Simulation summary

Task: estimate the a thermal average over PBEsol's bands (fitted to HSE06's, with spin-orbit coupling) result for MoSe2 (molybdenum(IV) selenide) (R3m, rhombohedral).
Answer: electrons' conductivity mass on HSE06's bands 0.508 mₑ

Q: What does r2SCAN give for Ni3Bi2S2 (R-3m)?
A: The field gradient Vzz (Ni) is 1.10 ×10²¹ V/m², the field gradient's asymmetry (Ni) is 0.03, the quadrupole coupling size (Ni) is 4.30 MHz, the highest NQR line (Ni) is 2.15 MHz, the field gradient Vzz (S) is 0.20 ×10²¹ V/m² and the field gradient's asymmetry (S) is 0.00.

Task: estimate the r²SCAN+rVV10 result for (C6H4S4)(C6O2I4) (P-1, triclinic).
Answer: field gradient Vzz (O) -15.7 ×10²¹ V/m², field gradient's asymmetry (O) 0.15, quadrupole coupling size (O) 9.71 MHz and highest NQR line (O) 2.90 MHz

Task: estimate the r²SCANh result for NaCu2VS4 (P-42m, tetragonal) (-1.2% [110] uniaxial strain).
Answer: calculated smallest direct gap 1.990 eV

Task: estimate the r2SCAN result for the (101) surface of CaPtAl (Pnma) (ending in Ca over Pt).
Answer: work function 2.83 eV

Q: What does optB88-vdW give for LaIrSiO (P4/nmm, tetragonal)?
A: The density of states within about 0.2 eV of the Fermi level is 0.193 states/eV per atom.

Task: estimate the r²SCAN+rVV10 result for Y2NBrCl2 (C2/m, monoclinic).
Answer: energy above hull 21 meV/atom, cohesive energy 5.31 eV/atom and density 3.91 g/cm³

Q: What does r²SCAN+rVV10 give for ordered In0.5Ga0.5F2 (C2/c, monoclinic)?
A: The field gradient Vzz (In) is -5.88 ×10²¹ V/m², the field gradient's asymmetry (In) is 0.17, the quadrupole coupling size (In) is 110 MHz, the highest NQR line (In) is 18.2 MHz, the field gradient Vzz (Ga) is -5.78 ×10²¹ V/m² and the field gradient's asymmetry (Ga) is 0.93.

Q: What does r²SCAN+U give for FeV(PO4)2F2 (P-1, triclinic)?
A: The energy above hull is 46 meV/atom and the density is 3.33 g/cm³.

Task: estimate the HSE12 result for substitutional cadmium on the thallium site (8-fold site) in Pd3Tl2S2 (R-3m, rhombohedral) (1 of 8 replaced).
Answer: density of states within about 0.4 eV of the Fermi level 0.327 states/eV per atom

Q: What does PBEsol give for a (001)-oriented ErPdGa surface (Pnma, orthorhombic) (3.8 Å thick layer)?
A: The surface energy is 1.25 J/m².

Task: estimate the r²SCAN+rVV10 result for a (110)-oriented Cu2MgSnTe4 surface (I-42m, tetragonal) (Cu2Te2-terminated, with MgSnTe2 beneath, from the bulk band edges).
Answer: surface ionization energy 5.37 eV

Task: estimate the r2SCAN result for NbMoCr4 (F-43m).
Answer: plasma frequency 3.63 eV, rms Fermi velocity 2.49 ×10⁵ m/s, resistivity times mean free path 10.3 ×10⁻¹⁶ Ω m² and spin polarisation of current -11 %

Task: estimate the r2SCAN result for Pu2C3 (plutonium sesquicarbide) (I-43d, cubic).
Answer: mean Bader charge (Pu) 1.53 e and mean Bader charge (C) -1.02 e

Q: What does PBEsol give for PbCdSe2 (R-3m, rhombohedral) (+1% [0001] uniaxial strain)?
A: The energy relative to the unstrained cell is 0.378 meV/atom and the uniaxial stress, positive in tension is 0.532 GPa.

Task: estimate the r²SCAN+rVV10 result for CaLa2Se4 (I-42d, tetragonal).
Answer: shear modulus 33.4 GPa, Young's modulus 84.9 GPa, Poisson ratio 0.27, density 5.75 g/cm³, hydrostatic bulk modulus 61.9 GPa and universal anisotropy index 0.26